Mn2Cu3Ga (space group P-3m1) by r2SCAN → formation energy -0.09 eV/atom
RhPtZnCd (space group No. 47) by PET-MAD-S 1.6 (machine-learned potential) (remark: without LO-TO splitting) → highest zone-center phonon frequency 238 cm-1
Y4C7 (space group No. 14), (010) surface plane, outermost layer Y, subsurface C and, on the other side, outermost layer C, subsurface Y by r2SCAN → mean surface energy 2.13 J/m², mean tensile surface stress averaged over directions 0.4 N/m
FeNi6Pt12 (space group No. 148) by r2SCAN → mean Bader charge (Fe) 1.00 e, mean Bader charge (Ni) 0.46 e, mean Bader charge (Pt) -0.31 e
BaRuZnP (space group P4/nmm) by r2SCAN → unscreened plasma energy of free electrons 3.79 eV, least unscreened plasma energy over polarisations 1.53 eV, lowest plasmon 10.23 eV, plasmonic quality −ε1/ε2 at 633 nm 0.18, sunlight absorbed by an opaque piece 48 %, daylight through a 10 nm film 38 %
Cu2Ge2AsP3 (space group C2) by r2SCAN → elastic constant (C44) 43.0 GPa, elastic constant (C55) 26.5 GPa, elastic constant (C66) 27.5 GPa, elastic constant (C15) -7.5 GPa, elastic constant (C25) -6.5 GPa, elastic constant (C35) 11.4 GPa
GaVO4 (space group Cmcm), -0.75% uniaxial strain along [100] by PBEsol → volume 11.5 Å³/atom
V2MnIr2CuGa2 (space group No. 115) by r2SCAN → sizes of spin moments (with spin-orbit coupling, Mn) 3.36 μB
Ni3CuBe2 (space group No. 123) by r2SCAN → nearest neighbours (Ni–Be) 2.21 Å, nearest neighbours (Ni–Cu) 2.48 Å
Pd2PtAg (space group No. 160) by r2SCAN → Curie temperature 102 K, mean field temperature 154 K, Curie Weiss temperature 154 K, magnon bandwidth 491 meV
Sr2ZnSi2O7 (space group No. 113), N atom occupying an O lattice site, site 2c at 0 0.5 0.84 by DD-RSH-CAM → transition level above valence band (0/-1) 3.87 eV, transition level below conduction band (0/-1) 4.30 eV
orthorhombic ZnSnN2 (space group No. 33), (100) surface plane, 8.8 Å film by PBEsol → surface energy 1.55 J/m2
Ni2Rh (space group No. 139) by r2SCAN → magnetisation μ0M in r2SCAN 0.85 T, self-consistent anisotropy field in r2SCAN 7.6 T, self-consistent bound on the energy product in r2SCAN 143 kJ/m³, self-consistent magnetic hardness κ in r2SCAN 2.12
melt-quenched amorphous barium boron silicon oxide (B/(Ba+B+Si) = 0.31, Si/(Ba+B+Si) = 0.31) by r²SCAN+rVV10 (remark: a learned potential made the glass) → harmonic heat capacity (100 K) 0.228 J/(g K), harmonic heat capacity (150 K) 0.306 J/(g K), harmonic heat capacity (200 K) 0.368 J/(g K), harmonic heat capacity (250 K) 0.418 J/(g K), harmonic heat capacity (300 K) 0.460 J/(g K), harmonic heat capacity (400 K) 0.525 J/(g K)
SrCuGa4 (space group No. 63) by r2SCAN → plasma frequency 5.33 eV, rms Fermi velocity 8.44 ×10⁵ m/s, resistivity times mean free path 15.7 ×10⁻¹⁶ Ω m², lowest plasma frequency 4.91 eV, highest plasma frequency 5.87 eV, resistivity times mean free path along best axis 13.7 ×10⁻¹⁶ Ω m²
InGa2Al3Sb6 (space group No. 156) by PBEsol → volume 29.8 Å³/atom
AgZnGa (space group P3m1), (11-20) surface, 5.8 Å film by r²SCAN+D3(BJ)-ATM (remark: doubtful) → density of states within about 0.2 eV of the Fermi level 0.357 states/eV per atom
orthorhombic perovskite LaGaO3, Cl atom occupying an O lattice site, site 4c at -0.01 0.25 0.93, in the growth that favours it most by r²SCAN with HSE06 band edges (remark: further charges may be stable) → formation energy with Fermi level in mid gap 2.61 eV
Nb2ZnIn (space group No. 139) by r2SCAN → permittivity at 633 nm (ε1) 2.4, permittivity at 633 nm (ε2) 19
hexagonal BiPO4 (space group No. 152), n-type carriers by r²SCAN+SOC → Seebeck coefficient at 300 K (doping 1e+18 per cm³) -644 μV/K, Seebeck coefficient at 300 K (doping 1e+19 per cm³) -446 μV/K, Seebeck coefficient at 300 K (doping 1e+20 per cm³) -250 μV/K, Seebeck coefficient at 300 K (doping 1e+21 per cm³) -72 μV/K
Ca3Al2As4 (space group No. 58), at 300 K by r2SCAN → median speed (heat carriers along the worst direction) 1.5 km/s, median lifetime (heat carriers along the worst direction) 11 ps
HfTiGe (space group No. 139) by r2SCAN → shear modulus 78.3 GPa, Young's modulus 198 GPa, Poisson ratio 0.26, density 9.33 g/cm³, hydrostatic bulk modulus 137 GPa, universal anisotropy index 1.3
Sr3In2 (space group No. 15) by r2SCAN → bulk modulus 26 GPa
CuNi2TeO6 (space group No. 1) by r²SCAN+U → Curie Weiss temperature -66 K